At the r2SCAN+U level, orthorhombic Mg$_3$FeSi$_2$O$_8$ (Pmc2$_1$) (calculated at 300 K) shows a cubic forces at classical thermal displacements percent of harmonic of 14, a four phonon percent of heat carrying phonons scattering of 5 and a tunnelling percent of conductivity of 6.

At the r2SCAN+rVV10 level, Cs4Ga2S5 (P-1) shows a mean Bader basin volume (Cs) of 38.0 Å³, a mean Bader basin volume (Ga) of 12.6 Å³ and a mean Bader basin volume (S) of 35.1 Å³.

According to r2SCAN, tetragonal ZrPd$_{14}$In (P4/mmm) has a reflectance (450 nm) of 60 %, a reflectance (550 nm) of 60 %, a reflectance (633 nm) of 62 % and a reflectance (650 nm) of 63 %.

According to r2SCAN+rVV10, tetragonal ordered AlSb$_{0.5}$As$_{0.5}$ (211) (I-42d) has a surface energy of 0.94 J/m².

At the HSE06+BSE level, K2MgH3F (Immm) shows a binding energy of the lowest direct exciton of 0.847 eV, an energy of the lowest bright exciton of 4.169 eV and a refractive index at 589 nm with excitons of 1.877.

At the r2SCAN+rVV10 level, monoclinic Pt$_2$Ga$_2$Te$_5$ (Pm) shows a volume of 27.8 Å³ per atom.

At the r2SCAN level, monoclinic SrCa$_2$Mg$_2$ (P2$_1$/m) shows a formation energy of -0.03 eV per atom.

At the r2SCAN + SOC level, n-type conduction in monoclinic Bi$_2$TeO$_6$ (P2$_1$/c) shows a Seebeck coefficient at 900 K (doping 1e+18 per cm³) of -784 μV/K, a Seebeck coefficient at 900 K (doping 1e+19 per cm³) of -586 μV/K, a Seebeck coefficient at 900 K (doping 1e+20 per cm³) of -387 μV/K and a Seebeck coefficient at 900 K (doping 1e+21 per cm³) of -187 μV/K.

According to r2SCAN, orthorhombic CaYPt (Pnma) has a volume of 26.1 Å³ per atom.

At the r2SCAN+U level, CoMn2(PO4)3 (P-1) shows an elastic constant (C45) of -0.7 GPa, an elastic constant (C46) of 13.1 GPa and an elastic constant (C56) of 2.7 GPa.

According to HSE06, rhombohedral Sc$_2$AsTe (R-3m) (+3% uniaxial deformation along [11-20], cell otherwise fixed) has a calculated band gap of 0.00 eV.

At the r2SCAN level, Zr2CuIn (I4/mmm) shows an interband ε2 (3 eV) of 15 and an interband ε2 (5 eV) of 11.

According to PBEsol, orthorhombic KNaTa$_2$O$_6$ (Amm2) (7.5 GPa) has a mean electronic relative permittivity of 5.338 and a long-wavelength refractive index (mean over directions) of 2.311.

At the LDA level, a (010)-oriented slab of MoPt$_2$Si$_2$Ge (~9 Å thick, indexed on the ordered crystal's axes) shows a density of states within about 0.2 eV of the Fermi level of 0.546 states/eV per atom.

According to r2SCAN+U, trigonal NaLiUBr$_6$ (P-31c) has an electron density of states mass of 17 m_e, an effective density of conduction states at 300 K of 1.8e+21 per cm³, a distance to the next conduction band of its spin of 0.00 eV, a distance to the conduction bottom of the other spin of 1.00 eV, a hole mass of 11 m_e and a hole density of states mass of 11 m_e.

According to r2SCAN, cubic Sc$_2$Fe$_3$Co (P4$_3$32) has a net magnetic moment of 1.12 μB per atom.

At the PBEsol level, LiTiPdGa (F-43m) (remark: without LO-TO splitting) shows a highest zone-center phonon frequency of 426 cm⁻¹.

At the r2SCAN level, orthorhombic La$_3$ReO$_8$ (Cmcm) shows an electrons per atom (filled shells, La 5d) of 1.1, a band centre from the valence band top (filled shells, La 5d) of -2.12 eV, an electrons per atom (filled shells, La 4f) of 0.2, a band centre from the valence band top (filled shells, La 4f) of -1.20 eV, an electrons per atom (filled shells, Re 5d) of 3.8 and a band centre from the valence band top (filled shells, Re 5d) of -5.02 eV.

According to MACE-MPA-0 (machine-learned potential), rhombohedral Sn$_5$S$_2$Se$_2$Te (R3m) (ε$_{biax}$ = +1.6% in the (10-10) plane) has an energy relative to the unstrained cell of 2.387 meV/atom and a mean in-plane stress, positive in tension of 0.784 GPa.

At the r2SCAN level, K3MnSc2S6 (C2/m) shows an energy above hull of 40 meV/atom, a cohesive energy of 4.34 eV/atom and a density of 2.80 g/cm³.

At the HSE06 level, cubic Zn$_4$B$_6$O$_{12}$Se (110) (I-43m) (terminated by half a plane of B over 2 O, from the bulk band edges) shows a surface electron affinity of 2.28 eV.

According to r2SCAN, tetragonal Zn$_2$GeS$_4$ (I-42m) (remark: signs depend on the cell's orientation) has a second-harmonic coefficient (d14) of 17.9 pm/V.

At the SG4 level, monoclinic Bi$_2$Sb$_2$Se$_3$Te$_3$ (Pm) shows a volume of 28.4 Å³ per atom.

At the HSE06 level, trigonal Tl$_2$AgAlCl$_6$ (P-3m1) shows a calculated band gap of 4.62 eV.